NiPdO3 (R-3)
functional: r2SCAN+U
molar heat capacity at constant volume at 50 K: 8.0 J/(mol K)
molar heat capacity at constant volume at 100 K: 30.0 J/(mol K)
molar heat capacity at constant volume at 200 K: 69.5 J/(mol K)
molar heat capacity at constant volume at 298 K: 92.0 J/(mol K)
molar heat capacity at constant volume at 600 K: 115.0 J/(mol K)
molar heat capacity at constant volume at 1000 K: 121.0 J/(mol K)